First-principles data

r²SCAN with HSE06 band edges run on CdGa4As4Se in R3m, no. 160, substitutional oxygen impurity at the arsenic site, site 3a: 0 0 0.05 finished: (+1/-1) defect level above the top of the valence band = 0.80 eV, (+1/-1) defect level below the bottom of the conduction band = 0.31 eV
r²SCAN+rVV10 run on RbCaHgCl5 in C2/c finished: rubidium 4p occupation number per atom = 6.0, occupied Rb 4p band centre relative to the VBM = -8.35 eV, mercury 5d occupation number per atom = 10, occupied Hg 5d band centre relative to the VBM = -4.97 eV, chlorine 3p occupation number per atom = 5.7, occupied Cl 3p band centre relative to the VBM = -1.09 eV